Calculated properties

Compound & Symmetry & Method & Remark & Result \\
\hline
delafossite CuGaO$_{2}$ & R$\bar{3}$m, #166 & r²SCAN+U & - & modulus of rigidity 63 GPa; Young's modulus (Y) 168 GPa \\
C$_{17}$H$_{11}$N$_{2}$O$_{4}$Re & P$\bar{1}$, #2 & r²SCAN+rVV10 & - & electric field gradient (EFG) V$_{zz}$ at rhenium nuclei -6.15 ×10²¹ V/m²; quadrupole asymmetry parameter for rhenium 0.57; Re quadrupolar coupling magnitude 288 MHz; highest pure quadrupole resonance frequency of rhenium 81.9 MHz \\
Fr3Ca2I7 & I4/mmm & r²SCAN+rVV10 & - & energy above the hull (EAH) 13 meV per atom; D$_{calc}$ 4.66 g/cm^3; ΔH$_{f}$ (incl. SOC) -1.788 eV atom⁻¹ \\
tetragonal MnGa(001) deposited on half-Heusler TaRuSb(100) & - & r²SCAN+rVV10 & this method failed a lab check: work of separation & work of separation 3.26 J/m^2 \\
Sn3GeTe4 & R3m & r²SCAN+rVV10 & - & average phonon frequency of the Sn atoms 78 cm-1; average phonon frequency of the Ge atoms 106 cm-1; average phonon frequency of the Te atoms 86 cm-1 \\
C$_{10}$H$_{16}$O$_{5}$ & P$\bar{1}$, #2 & r²SCAN+rVV10 & - & average Bader charge of C 0.43 e; average Bader charge of H 0.11 e; average Bader charge of O -1.21 e \\
LaAu$_{3}$Ge$_{2}$ & C2/m, #12 & r²SCAN & - & occupation n_4s per Ge atom 1.6; germanium 4s band centre (filled states only, Fermi level at zero) -8.76 eV; occupation n_4p per Ge atom 3.0; germanium 4p band centre (filled states only, Fermi level at zero) -3.45 eV \\
Ba$_{3}$Ir$_{4}$Si$_{16}$ & I4/mmm, #139 & r²SCAN & - & real part of the dielectric constant at a wavelength of 633 nm -1.2; imaginary dielectric function ε$_{2}$(633 nm) 14 \\